At the r2SCAN with HSE06 band edges level, a vacant Se site (Va_{Se}) in Ge4Se3S in Pmn21, no. 31 (site 4b at 0.25 0.27 0.95) (remark: further charges may be stable; By its imaginary polar vibration the perfect crystal would distort at 0 K, and these numbers are for the undistorted form) shows an emission width at 300 K (electron capture at charge +2) of 0.34 eV.
According to r2SCAN, from the optical spectrum, Heusler Ni2HfAl has a plasma energy of the free electrons of 4.77 eV.
At the r2SCAN shifted to the HSE06 gap level, Be2InO2(PO4) in C2/c, no. 15 shows an onset of direct absorption at 1 per μm of 5.77 eV, a computed onset above band gap of 0.60 eV, an onset of direct absorption at 10 per μm of 6.47 eV, a direct absorption at 589 nm of 0.00 per μm and an efficiency of an ideal solar cell 0.5 μm thick by direct absorption of 0.0 %.
At the r2SCAN level, Ca2AlRhO5 in Cmc21, no. 36 shows an energy of formation of -2.62 eV per atom.
At the optB86b-vdW level, MgAgSe2O6 in C2/m, no. 12 (+2.4% uniaxial strain along [100]) shows a density of states within about 0.2 eV of the Fermi level of 0.240 states/eV per atom.
According to r2SCAN+rVV10, the P63/mcm Zr5Al3C(10-10)/F-43m InP(110) interface has a shortest distance across of 2.44 Å and an interface dipole of 0.330 eV.
According to HSE06, CuAgSbO3 in Pc, no. 7 (remark: doubtful) has a hole mass (harmonic mean over directions) of 2.349 m_e.
According to r2SCAN, huntite-type erbium aluminum borate has an electron Frohlich coupling of 5.57 and a mean longitudinal polar phonon of 70 meV.
At the r2SCAN+rVV10 level, Mg3VN2Se2 in P21/c, no. 14 shows a density of 4.02 g/cm³, an energy above competing phases of 127 meV/atom and a cohesive energy of 4.41 eV/atom.
According to r2SCAN+SOC, valence-band holes in RbGeCl3 (rubidium germanium chloride) in P21/m, no. 11 has a Seebeck coefficient at 600 K (doping 1e+18 per cm³) of 762 μV/K, a Seebeck coefficient at 600 K (doping 1e+19 per cm³) of 564 μV/K, a Seebeck coefficient at 600 K (doping 1e+20 per cm³) of 366 μV/K and a Seebeck coefficient at 600 K (doping 1e+21 per cm³) of 168 μV/K.
At the MACE-MPA-0 (machine-learned potential) level, MgMnZn2N in P4/mmm (remark: not the ground state) shows a bulk modulus of 83 GPa.
At the PBEsol level, a 2D sheet of As5P (+0.75% biaxial strain in its plane) shows a mean electron mass of 0.30 electron masses.
According to r2SCAN+rVV10 shifted to the HSE06 gap, Ba2CaAl2Sb4 in C2/m has a computed onset above band gap of 0.22 eV, an onset of direct absorption at 10 per μm of 1.66 eV, a direct absorption at 589 nm of 19 per μm and an efficiency of an ideal solar cell 0.5 μm thick by direct absorption of 5.4 %.
At the r2SCAN+rVV10 level, C10H13ClN2O4 in P21, no. 4 shows an electrons per atom (filled shells, C 2p) of 2.7, a band centre from the valence band top (filled shells, C 2p) of -4.61 eV, an electrons per atom (filled shells, H 1s) of 0.6, a band centre from the valence band top (filled shells, H 1s) of -5.40 eV, an electrons per atom (filled shells, O 2p) of 4.4 and a band centre from the valence band top (filled shells, O 2p) of -3.35 eV.
According to r2SCAN+rVV10, the P4/nmm SnO(001)/P21/m In6S7(001) interface has a work of separation of 0.324 J/m², a shortest distance across of 3.03 Å and an interface dipole of -0.689 eV.
According to r2SCAN+rVV10, YCuTe2 in P-421m, no. 113 has an electrons per atom (filled shells, Y 4d) of 1.9, an electrons per atom (filled shells, Cu 3d) of 9.9, a band centre from the valence band top (filled shells, Cu 3d) of -1.85 eV, an electrons per atom (filled shells, Te 5s) of 1.7, a band centre from the valence band top (filled shells, Te 5s) of -11.13 eV and an electrons per atom (filled shells, Te 5p) of 4.7.
According to r2SCAN+U, MgMnSnF6 in P312, no. 149 has a shear modulus of 22.1 GPa, a Young's modulus of 60.0 GPa, a Poisson ratio of 0.36, a density of 4.03 g/cm³, a hydrostatic bulk modulus of 67.1 GPa and a universal anisotropy index of 1.3.
At the MGGAC level, Y2WMoGe2C in Cm, no. 8 (+3% uniaxial strain along [001], other dimensions held) shows a computed band gap of 0.00 eV.
At the WC level, CsLiCdO2 in P3m1, no. 156 shows a hole mass (harmonic mean over directions) of 1.385 m_e.
According to r2SCAN, CuCN2 (copper carbodiimide) in Cmcm, no. 63 has an energy of formation of 0.29 eV per atom.
At the r2SCAN+rVV10 level, Na3Tm2ScTe6 in C2/m, no. 12 shows a volume of 29.7 Å³ per atom.
According to r2SCAN with HSE06 band edges, Be on AlGaN2(0001) (remark: this method failed its lab check) has an electron barrier of 0.43 eV and a hole barrier of 3.75 eV.
According to r2SCAN, maleevite (BaSi2B2O8) has a highest polar longitudinal frequency of 1218 cm-1.
At the r2SCAN with HSE06 band edges level, Pt5Ga3 on SiGe(100) (remark: this method failed its lab check) shows an electron barrier of 0.83 eV and a hole barrier of 0.20 eV.
At the r2SCAN level, HfRuTe in F-43m, no. 216 shows an elastic constant (C11) of 249 GPa, an elastic constant (C12) of 111 GPa and an elastic constant (C44) of 65.1 GPa.
At the r2SCAN level, MnCu3 in Pm-3m, no. 221 shows a rms displacement along one axis at 298 K (Mn) of 0.080 Å and a rms displacement along one axis at 298 K (Cu) of 0.087 Å.
According to r2SCAN, CaPd6Pt6 in Immm has a resistivity times mean free path along worst axis of 12.7 ×10⁻¹⁶ Ω m².
At the r2SCAN+rVV10 level, the P63/mmc TlInS2(10-10)/R-3m NaInS2(10-14) interface, fit 3 shows a work of separation of 0.402 J/m², a shortest distance across of 2.68 Å and an interface dipole of -0.644 eV.
According to r2SCAN+rVV10, a (100) slab of CdBe4Te5 in P-4m2, no. 115 has a surface energy of 0.49 J/m².
According to r2SCAN, MnAl3 in P42/mnm, no. 136 has a largest spin moment within a sphere of 1.95 μB, a mean spin splitting in the top 1 eV of filled states of 0.088 eV, a mean spin splitting in the bottom 1 eV of empty states of 0.072 eV, a largest spin polarisation of a current of 7 % and a best other order less best altermagnet of 33 meV per magnetic atom.
According to r2SCAN, Ag2VPO6 in C2/m, no. 12 (at 8 GPa) has a static permittivity of 13.0.
According to r2SCAN+rVV10, AgInTeS in Cc, no. 9 has a bulk over shear modulus of 3.60, a longitudinal sound speed of 3.51 km/s, a transverse sound speed of 1.58 km/s, a mean sound speed of 1.79 km/s, a Debye temperature of 174 K and a minimum lattice thermal conductivity of 0.40 W/(m K).